r2SCAN+rVV10 predicts that Ge27S21Se26Te26 glass (remark: a learned potential made the glass) has a harmonic vibrational heat capacity per unit mass at 100 K of 0.204 kJ/(kg K), a harmonic vibrational heat capacity per unit mass at 150 K of 0.247 kJ/(kg K), a harmonic vibrational heat capacity per unit mass at 200 K of 0.270 kJ/(kg K), a harmonic vibrational heat capacity per unit mass at 250 K of 0.283 kJ/(kg K), a harmonic vibrational heat capacity per unit mass at 300 K of 0.291 kJ/(kg K) and a harmonic vibrational heat capacity per unit mass at 400 K of 0.299 kJ/(kg K).
r2SCAN+rVV10 predicts that Si0.77N0.18C0.05 glass (mass density 2.630 g cm⁻³) (remark: a learned potential made the glass) has a harmonic vibrational heat capacity per unit mass at 100 K of 0.257 kJ/(kg K), a harmonic vibrational heat capacity per unit mass at 150 K of 0.421 kJ/(kg K), a harmonic vibrational heat capacity per unit mass at 200 K of 0.551 kJ/(kg K), a harmonic vibrational heat capacity per unit mass at 250 K of 0.649 kJ/(kg K), a harmonic vibrational heat capacity per unit mass at 300 K of 0.722 kJ/(kg K) and a harmonic vibrational heat capacity per unit mass at 400 K of 0.818 kJ/(kg K).
r2SCAN+rVV10 gives Si0.83N0.17 glass (mass density 2.543 g cm⁻³) (remark: a learned potential made the glass) a harmonic vibrational heat capacity per unit mass at 500 K of 0.856 kJ/(kg K) and a harmonic vibrational heat capacity per unit mass at 600 K of 0.887 kJ/(kg K).
r2SCAN+rVV10 predicts that Ti0.6Zr0.28Mg0.12O1.88 glass (remark: a learned potential made the glass) has a harmonic vibrational heat capacity per unit mass at 500 K of 0.726 kJ/(kg K) and a harmonic vibrational heat capacity per unit mass at 600 K of 0.753 kJ/(kg K).
r2SCAN gives non-crystalline B27Co63W10 (remark: a learned potential made the glass) a harmonic vibrational heat capacity per unit mass at 500 K of 0.398 kJ/(kg K) and a harmonic vibrational heat capacity per unit mass at 600 K of 0.406 kJ/(kg K).
r2SCAN+rVV10 predicts that Al0.52Hf0.24Zr0.16Ti0.08O1.74 glass (remark: a learned potential made the glass) has a harmonic vibrational heat capacity per unit mass at 100 K of 0.161 kJ/(kg K), a harmonic vibrational heat capacity per unit mass at 150 K of 0.261 kJ/(kg K), a harmonic vibrational heat capacity per unit mass at 200 K of 0.345 kJ/(kg K), a harmonic vibrational heat capacity per unit mass at 250 K of 0.411 kJ/(kg K), a harmonic vibrational heat capacity per unit mass at 300 K of 0.462 kJ/(kg K) and a harmonic vibrational heat capacity per unit mass at 400 K of 0.530 kJ/(kg K).
r2SCAN+rVV10 predicts that Ge15Sb18Se67 glass (remark: a learned potential made the glass) has a harmonic vibrational heat capacity per unit mass at 500 K of 0.286 kJ/(kg K) and a harmonic vibrational heat capacity per unit mass at 600 K of 0.287 kJ/(kg K).
r2SCAN+rVV10 predicts that Si0.66H0.34 glass (mass density 2.067 g cm⁻³) (remark: a learned potential made the glass) has a harmonic vibrational heat capacity per unit mass at 100 K of 0.321 kJ/(kg K), a harmonic vibrational heat capacity per unit mass at 150 K of 0.499 kJ/(kg K), a harmonic vibrational heat capacity per unit mass at 200 K of 0.649 kJ/(kg K), a harmonic vibrational heat capacity per unit mass at 250 K of 0.766 kJ/(kg K), a harmonic vibrational heat capacity per unit mass at 300 K of 0.854 kJ/(kg K) and a harmonic vibrational heat capacity per unit mass at 400 K of 0.969 kJ/(kg K).
r2SCAN+rVV10 predicts that amorphous Zn58Sn26In16 oxide (remark: a learned potential made the glass) has a harmonic vibrational heat capacity per unit mass at 500 K of 0.489 kJ/(kg K) and a harmonic vibrational heat capacity per unit mass at 600 K of 0.503 kJ/(kg K).
r2SCAN+rVV10 gives In13Se87 glass (remark: a learned potential made the glass) a harmonic vibrational heat capacity per unit mass at 100 K of 0.221 kJ/(kg K), a harmonic vibrational heat capacity per unit mass at 150 K of 0.256 kJ/(kg K), a harmonic vibrational heat capacity per unit mass at 200 K of 0.272 kJ/(kg K), a harmonic vibrational heat capacity per unit mass at 250 K of 0.281 kJ/(kg K), a harmonic vibrational heat capacity per unit mass at 300 K of 0.286 kJ/(kg K) and a harmonic vibrational heat capacity per unit mass at 400 K of 0.291 kJ/(kg K).
r2SCAN+rVV10 predicts that Hf0.7La0.3OxNy glass (N/(N+O) = 0.5) (remark: a learned potential made the glass) has a harmonic vibrational heat capacity per unit mass at 500 K of 0.297 kJ/(kg K) and a harmonic vibrational heat capacity per unit mass at 600 K of 0.305 kJ/(kg K).
r2SCAN+rVV10 gives amorphous Zr50Hf30La20 oxide (remark: a learned potential made the glass) a harmonic vibrational heat capacity per unit mass at 100 K of 0.151 kJ/(kg K), a harmonic vibrational heat capacity per unit mass at 150 K of 0.227 kJ/(kg K), a harmonic vibrational heat capacity per unit mass at 200 K of 0.285 kJ/(kg K), a harmonic vibrational heat capacity per unit mass at 250 K of 0.327 kJ/(kg K), a harmonic vibrational heat capacity per unit mass at 300 K of 0.357 kJ/(kg K) and a harmonic vibrational heat capacity per unit mass at 400 K of 0.395 kJ/(kg K).
r2SCAN+rVV10 predicts that As36Ge5Se59 glass (remark: a learned potential made the glass) has a harmonic vibrational heat capacity per unit mass at 100 K of 0.223 kJ/(kg K), a harmonic vibrational heat capacity per unit mass at 150 K of 0.267 kJ/(kg K), a harmonic vibrational heat capacity per unit mass at 200 K of 0.288 kJ/(kg K), a harmonic vibrational heat capacity per unit mass at 250 K of 0.300 kJ/(kg K), a harmonic vibrational heat capacity per unit mass at 300 K of 0.306 kJ/(kg K) and a harmonic vibrational heat capacity per unit mass at 400 K of 0.313 kJ/(kg K).
r2SCAN+rVV10 predicts that Hf0.51La0.37Ti0.12O1.815 glass (remark: a learned potential made the glass) has a harmonic vibrational heat capacity per unit mass at 100 K of 0.142 kJ/(kg K), a harmonic vibrational heat capacity per unit mass at 150 K of 0.205 kJ/(kg K), a harmonic vibrational heat capacity per unit mass at 200 K of 0.253 kJ/(kg K), a harmonic vibrational heat capacity per unit mass at 250 K of 0.287 kJ/(kg K), a harmonic vibrational heat capacity per unit mass at 300 K of 0.312 kJ/(kg K) and a harmonic vibrational heat capacity per unit mass at 400 K of 0.342 kJ/(kg K).
r2SCAN+rVV10 gives C0.61Si0.25H0.14 glass (mass density 2.290 g cm⁻³) (remark: a learned potential made the glass) a harmonic vibrational heat capacity per unit mass at 500 K of 1.17 kJ/(kg K) and a harmonic vibrational heat capacity per unit mass at 600 K of 1.28 kJ/(kg K).
r2SCAN+rVV10 gives Bi0.63Nb0.25Al0.12O1.75 glass (remark: a learned potential made the glass) a harmonic vibrational heat capacity per unit mass at 500 K of 0.334 kJ/(kg K) and a harmonic vibrational heat capacity per unit mass at 600 K of 0.344 kJ/(kg K).